CaO2V in R-3m; r2SCAN+U; volume: 12 Å³/atom